Simulation summary

| compound | symmetry | system | functional | remark | result |
|---|---|---|---|---|---|
| monoclinic C₁₁H₂₂N₂S₄ | P2₁, no. 4 | - | r²SCAN+rVV10 | - | electron mass (along b) 1.8 m_e; electron mass (at 11° from [101]) 4.5 m_e; electron mass (at 21° from [10−1]) 14 m_e |
| tetragonal La₂AsBi | P4/mmm, no. 123 | - | BLYP | - | elastic constant C33 111.0 GPa; elastic constant C44 23.58 GPa; Poisson's ratio (Hill average) 0.239; longitudinal speed of sound in a polycrystal 3.718 km/s; transverse speed of sound in a polycrystal 2.177 km/s; elastic Debye temperature 219.0 K |
| Ca3Cu2 | P4/mbm | Y substituting for Ca (6-fold site), 1 in 18 | GAM | doubtful: it includes the strain energy of another functional's geometry | substitution energy -0.03 eV |
| Ag₃Sn (100) (Pmmn)/KCuO₂ (110) (Cmcm) stack | - | - | r²SCAN+rVV10 | this method failed a lab check: work of separation | work of separation 0.479 J/m² |
| SrGeSeO6 | P312 | - | DFT (r2SCAN) | - | nearest neighbours (Se–O) 1.81 Å; nearest neighbours (Ge–O) 1.89 Å; nearest neighbours (Sr–O) 2.52 Å |
| Cu₀.₇₅Ag₀.₂₅GaTe₂ | I4̄2d, no. 122 | randomly substituted solid solution | hybrid DFT (HSE06) | - | gaps to the conduction edge at other points (zone-boundary point k = (0.5, 0.5, 0)) 1.57 eV |
| tetragonal HfZrCo₂Ir₂Zn₂ | P4̄m2, no. 115 | - | DFT (r2SCAN) | - | resistivity times mean free path along worst axis 43.3 ×10⁻¹⁶ Ω m² |
| orthorhombic Ta₃MoSe₂S₆ | Imm2, no. 44 | - | r²SCAN+rVV10 | - | density 6.93 g/cm³ |
| tetragonal CoNi₂Rh | I4/mmm, no. 139 | - | DFT (r2SCAN) | - | resistivity times mean free path along worst axis 7.13 ×10⁻¹⁶ Ω m²; spin polarisation of current 26 % |
| orthorhombic Cu₂CdSiSe₄ | Pmn2₁, no. 31 | - | hybrid DFT (HSE06) | - | calculated least direct gap 1.57 eV; calculated band gap with spin-orbit coupling 1.55 eV |
| IrCuIn4 | P4/mmm | - | DFT (r2SCAN) | - | wavelength (dip in reflectance) 490 nm; reflectance (dip in reflectance) 49 % |
| rhombohedral Ba₃V₂O₈ | R3̄m, no. 166 | vacant vanadium site | r²SCAN with HSE06 band edges | - | unpaired electrons (charge +2) 1; unpaired electrons (charge +1) 0.00; unpaired electrons (charge -1) 0.00; unpaired electrons (charge -3) 0.00; unpaired electrons (charge -5) 0.00 |
| monoclinic CaIr₃P₂ | C2/m, no. 12 | - | DFT (r2SCAN) | - | interband ε2 (3 eV) 15; interband ε2 (5 eV) 8.9 |
| trigonal InMnGaCl₆ | P312, no. 149 | ferromagnetic (0001) planes stacked antiferromagnetically | DFT (r2SCAN) | - | calculated band gap 2.14 eV |
| stibiocolumbite (NbSbO₄) | - | - | DFT (r2SCAN) | - | bulk modulus 72 GPa |
| trigonal MgSc₂GaZrN₅ | P3m1, no. 156 | - | hybrid DFT (HSE06) | - | calculated least direct gap 2.65 eV; calculated band gap with spin-orbit coupling 1.82 eV |
| tetragonal Mn2B | I4/mcm | - | DFT-PBE | - | spin moment of Mn 1.23 μB |
| trigonal Bi₄MgTe₇ | P3̄m1, no. 164 | temperature: 300 K | r²SCAN+rVV10 | - | median free path (heat carriers) 23 nm; median speed (heat carriers) 1.2 km/s; median lifetime (heat carriers) 17 ps |
| hexagonal SnTa₃S₆ | P6₃/mcm, no. 193 | conduction electrons | HSE06+SOC | - | Seebeck coefficient at 300 K (doping 1e+18 per cm³) 10 μV/K; Seebeck coefficient at 300 K (doping 1e+19 per cm³) 10 μV/K; Seebeck coefficient at 300 K (doping 1e+20 per cm³) 10 μV/K; Seebeck coefficient at 300 K (doping 1e+21 per cm³) 13 μV/K |
| trigonal TaNbSi₂C₄ | P3m1, no. 156 | ε_biax = -4.5% in the (101̄0) plane | PET-OMat-S (machine-learned potential) | - | lowest optical phonon at the zone centre (negative if imaginary) 45.58 cm⁻¹ |
| Ca2Pd2Zn | Immm | +3.6% shear strain between [010] and [100] | DFT (r2SCAN) | - | density of states within about 0.2 eV of the Fermi level 0.396 states/eV per atom; energy relative to the unstrained cell 3.009 meV/atom; shear stress 1.338 GPa |
| rhombohedral Rb₂LuGaBr₆ | R3̄, no. 148 | - | DFT-PBEsol | doubtful | hole mass (harmonic mean over directions) 0.757 m_e |
| pyrochlore Dy₂Sn₂O₇ | - | - | DFT (r2SCAN) | - | electrons per atom (filled shells, O 2p) 5.0; band centre from the valence band top (filled shells, O 2p) -2.09 eV |
| Ca2HfTiO6 | P21/c | holes | HSE06+SOC | - | Seebeck coefficient at 900 K (doping 1e+18 per cm³) 865 μV/K; Seebeck coefficient at 900 K (doping 1e+19 per cm³) 667 μV/K; Seebeck coefficient at 900 K (doping 1e+20 per cm³) 470 μV/K; Seebeck coefficient at 900 K (doping 1e+21 per cm³) 282 μV/K |